Within r2SCAN+rVV10, non-crystalline 21.2In2O3–42.4SnO2–36.4GeO2 (mol%) (remark: a learned potential made the glass) is found to have a mean Born charge (Ge) of 3.60 e, a mean Born charge (In) of 3.36 e, a mean Born charge (O) of -2.01 e and a mean Born charge (Sn) of 4.02 e.
non-crystalline 70.1SiO2–20.1Al2O3–9.7P2O5 (mol%) was studied in r2SCAN+rVV10 (remark: a learned potential made the glass), where its mean Born charge (Al) equals 2.73 e, its mean Born charge (O) equals -1.61 e, its mean Born charge (P) equals 3.54 e and its mean Born charge (Si) equals 3.17 e.
non-crystalline La0.59Hf0.41O1.077N0.419 was studied in r2SCAN+rVV10 (remark: a learned potential made the glass), where its mean Born charge (Hf) equals 4.39 e, its mean Born charge (La) equals 4.14 e, its mean Born charge (N) equals -3.22 e and its mean Born charge (O) equals -2.69 e.
Within r2SCAN+rVV10, non-crystalline Ge42S38Te20 (remark: a learned potential made the glass) is found to have a mean Born charge (Ge) of 2.27 e, a mean Born charge (S) of -1.86 e and a mean Born charge (Te) of -1.17 e.
Within r2SCAN+rVV10, non-crystalline 83ZrO2–17BaO (mol%) (remark: a learned potential made the glass) is found to have a mean Born charge (Ba) of 2.85 e, a mean Born charge (O) of -2.53 e and a mean Born charge (Zr) of 5.00 e.